Computed values

According to DFT-r2SCAN, NiRh2Cu6 (P-1) has an E_above_hull of 36 meV/atom, a cohesive energy per atom of 4.29 eV per atom, a density of states at the Fermi level of 0.57 per eV per atom, a bare Sommerfeld coefficient of 12.06 mJ/(mol K²) and a density of 9.97 g/cc.
At the PBEsol+DMFT level, Ta5Ni (Cmmm) shows an electronic specific heat coefficient Cel/T of 14.262 mJ/(mol K²).
At the DFT-r2SCAN level, W2Co5Rh (Amm2) shows an E_above_hull of 96 meV/atom, a cohesive energy per atom of 5.58 eV per atom, a density of states at the Fermi level of 0.58 per eV per atom, a bare Sommerfeld coefficient of 10.96 mJ/(mol K²), a density of 13.21 g/cc and a heat of formation with spin-orbit effects included of 0.053 eV per atom.
At the DFT-r2SCAN level, Rh3IrPt12 (P4/mmm) shows an E_above_hull of 31 meV/atom, a cohesive energy per atom of 5.71 eV per atom, a density of states at the Fermi level of 1.56 per eV per atom, a bare Sommerfeld coefficient of 58.7 mJ/(mol K²), a density of 19.76 g/cc and a heat of formation with spin-orbit effects included of 0.003 eV per atom.